Calculated properties

Rb₂PbO₃ in Cmc2₁, #36 was studied in HSE06, where its total spin moment per formula unit equals 0.00 μB. Within r2SCAN, Mg₃In in P6₃/mmc, #194 is found to have a total magnetic moment of 0.00 μB/formula unit. CoCuAl in Imma was studied in PBEsol (remark: another spin order may be lower), where its total magnetic moment equals 0.95 μB per formula unit. Within revPBE, IrCo₂Ni in Pmmm, #47 (remark: not the ground state) is found to have a net moment per formula unit of 4.19 μB. Within r2SCAN, La₄Ti₂₆N₃₉ in C2/m, #12 is found to have a total magnetic moment of 0.00 μB per formula unit. Ba₂TaIrSe₆ in Pnnm, #58 was studied in r²SCAN+rVV10, where its magnetic moment equals 0.00 μB/formula unit. C₈H₂₄Cl₂CuN₄O₈ in P1̄, #2 was studied in PBEsol, where its total spin moment equals 1.00 μB/formula unit. Within r²SCAN+rVV10, BiScIrO6 in P312 is found to have a magnetic moment of 0.00 μB per formula unit. Within PBEsol, Sc₄TiIn₅ in P4/mmm, #123 (remark: doubtful: two programs disagree under PBEsol; other calculations of this phase find no net moment) is found to have a magnetic moment of 1.64 μB per formula unit. LiAc₃SnS₇ in P6₃, #173 was studied in r²SCANh, where its net magnetic moment per f.u. equals 0.00 Bohr magnetons. Within r²SCANh, AgAsO₃ in R3̄, #148 is found to have a magnetic moment of 0.00 μB per formula unit. AmTa4O11 in P6322 was studied in r2SCAN, where its total spin moment per formula unit equals 6.99 μB. ScPSe₄ in C2/m, #12 was studied in HSEsol, where its net moment equals 0.00 μB/formula unit. Within r2SCAN, Mg3Ir5B2 in P4/mbm is found to have a net moment per formula unit of 0.00 μB. TiFe₂Co₂Au in Imm2, #44 was studied in r2SCAN (remark: doubtful; another spin order may be lower), where its total spin moment equals 7.25 μB per formula unit. Within r2SCAN, layered perovskite KLaTiO₄ is found to have a magnetic moment of 0.00 μB/formula unit.